monoclinic CoCuF6Rb [C2/c, No. 15], element: Co; r2SCAN+U+V; mean U by linear response in r2SCAN 4.84 eV; mean V to the ligands by linear response in r2SCAN 0.98 eV
rhombohedral Br5Fe2O3Rb5 [R-3m, No. 166], element: Fe; r2SCAN+U+V; mean U by linear response in r2SCAN 5.89 eV; mean V to the ligands by linear response in r2SCAN 1.35 eV